- MgZnAl4S8 [F-43m]: MACE-MPA-0 (machine-learned potential) volume of the conventional unit cell 1050 Å³, number of formula units Z 4
- Cd3HgSe2S2 [Amm2]: PET-OMat-S (machine-learned potential) volume of the conventional unit cell 451.1 Å³, number of atoms in the cell 16
- Ba2NbN3 [C2/c]: DFT-r2SCAN unit-cell volume 968.2 Å³, number of formula units Z 8
- ZrHfSi2 [P21/m]: WC conventional cell volume 136.8 Å³, number of formula units Z 2
- BaPt4Au [P-6m2]: DFT-r2SCAN cell volume V (6 atoms) 118.9 Å³, volume per atom 19.82 Å³
- CsCoFeO4 [P31c]: DFT-r2SCAN volume of the conventional unit cell (14 atoms) 252.7 Å³
- Sb [P4/mmm]: TPSS unit-cell volume 29.57 Å³, number of atoms in the cell 1
- SiO2 [P6322]: DFT-HSE06 cell volume 191.0 Å³, number of atoms in the cell 12
- SrLuCuSe3 [Cmcm]: r2SCAN+SOC unit cell volume 569.8 Å³, number of atoms in the cell 24, volume per atom 23.74 Å³
- ScGaO3 [P63/mmc]: DFT-PBE cell volume V (Z = 2) 114.5 Å³
- Ni3SnTe4 [C2/m]: r2SCAN+rVV10 volume of the unit cell 675.2 Å³, number of atoms in the cell 32, volume per atom 21.10 Å³
- VRuSi [P63/mmc]: DFT-PBEsol cell volume (Z = 2) 76.53 Å³, volume per atom 12.76 Å³
- ordered Hf0.25Ti0.75O2 [C2/m]: DFT-PBEsol unit cell volume (24 atoms) 260.0 Å³
- NbV2C [Cmcm]: SevenNet-l3i5 (machine-learned potential) unit cell volume (16 atoms) 187.1 Å³
- La3Al2I2 [C2/m]: DFT-PBE cell volume V (28 atoms) 923.4 Å³
- Ca2PtZn [Amm2]: PET-OMat-S (machine-learned potential) unit cell volume 198.1 Å³, number of atoms in the cell 8
- VWSiC3 [P3m1]: mBEEF unit-cell volume 68.56 Å³, number of formula units Z 1
- Cs2Rb2TeSe [Imma]: DFT-PBEsol cell volume V 1169 Å³, number of formula units Z 4
- Na2PbCl6 [P-3m1]: DFT-PBEsol (remark: doubtful: two programs disagree under PBEsol) volume of the conventional unit cell (Z = 1) 291.9 Å³
- MgBe10C4N2 [R-3m]: DFT-r2SCAN volume of the conventional unit cell (hexagonal axes, Z = 3) 356.5 Å³, volume per atom 6.990 Å³
- Ba2IrScO6 [Fm-3m]: DFT (LDA) (remark: doubtful) volume of the unit cell (40 atoms) 517.9 Å³, volume per atom 12.95 Å³
- B2 CoGa [Pm-3m]: DFT-r2SCAN conventional cell volume (2 atoms) 23.01 Å³
- MgCdZnO3 [R3m]: DFT-HSE06 unit cell volume (hexagonal axes) 239.1 Å³, number of formula units Z 3
- CsICl2 [R-3m]: RPBE (remark: doubtful: it relaxed to a cell whose proportions differ from the given one's by over 8%) cell volume V (hexagonal axes, Z = 3) 559.5 Å³
- TiFe6Al5 [C2/m]: DFT-r2SCAN conventional cell volume 295.0 Å³, number of formula units Z 2, volume per atom 12.29 Å³
- fcc Au: EAM (force field) cell volume (4 atoms) 67.92 Å³
- GaSc2BN4 [P3m1]: PET-OMat-S (machine-learned potential) unit cell volume 95.63 Å³, number of atoms in the cell 8
- Mn2FeRu [I4/mmm]: DFT-r2SCAN unit-cell volume 104.2 Å³, number of formula units Z 2
- AgIn [R-3m]: DFT-PBE unit cell volume (hexagonal axes, 6 atoms) 129.9 Å³
- CuInTe2 [P3m1]: DFT-PBE unit cell volume (Z = 1) 124.3 Å³, volume per atom 31.07 Å³
- Ag2PbPAs [P4mm]: DFT-PBEsol volume of the conventional unit cell 117.3 Å³, number of formula units Z 1
- WCo2ZnAl4 [I4/mmm]: DFT-r2SCAN unit cell volume (Z = 2) 207.4 Å³